Simulation summary

[r2SCAN+D4] Na₂H₆SeSO₁₀ (P1): cell volume = 217.6 Å³, number of formula units Z = 1
[DFT (PBE)] cubic BaZrO₃ (Pm3̄m): unit cell volume (Z = 1) = 75.38 Å³
[r2SCAN0] TaCl₄ (C2/m): unit cell volume = 524.2 Å³, number of formula units Z = 4, volume per atom = 26.21 Å³
[WC] ZrTiO₄ (P4̄m2): conventional cell volume = 62.59 Å³, number of atoms in the cell = 6
[DFT (PBE)] Li₂SrTa₂S₇ (I4/mmm): unit cell volume (Z = 2) = 500.6 Å³
[DFT (PBEsol)] In₅Al₂N₃As₄ (R3m): unit cell volume (hexagonal axes, Z = 3) = 873.6 Å³
[r2SCAN+rVV10] PtTeCl2 (P-1): unit cell volume = 196.0 Å³, number of atoms in the cell = 8, volume per atom = 24.49 Å³
[PET-MAD-S 1.6 (machine-learned potential)] RbGeCl₃ (Pmn2₁): unit cell volume (10 atoms) = 298.3 Å³
[PET-MAD-S 1.6 (machine-learned potential)] CsBiSeTe (R3m): conventional cell volume (hexagonal axes) = 453.6 Å³, number of formula units Z = 3
[DFT (r2SCAN)] Sr₂ZnRuO₆ (P2₁/c): volume of the unit cell = 244.6 Å³, number of atoms in the cell = 20
[rVV10] C6H8N10O10 (P-1): volume of the unit cell (Z = 1) = 338.5 Å³
[DFT (r2SCAN)] Ga₂AlPSb₂ (Imm2): cell volume = 309.4 Å³, number of atoms in the cell = 12, volume per atom = 25.79 Å³
[DFT (r2SCAN)] Sc₂Pt₂Zn₃ (C2/m): unit cell volume = 236.2 Å³, number of formula units Z = 2, volume per atom = 16.87 Å³
[DFT (PBEsol)] WAg (Pm3̄m): unit cell volume (Z = 1) = 32.03 Å³
[DFT (PBEsol)] Pd₄Cu₃Al₂ (P3̄m1): unit cell volume (9 atoms) = 118.8 Å³
[hybrid DFT (HSE06)] HfTaNbC₂ (C2): unit cell volume = 136.9 Å³, number of formula units Z = 2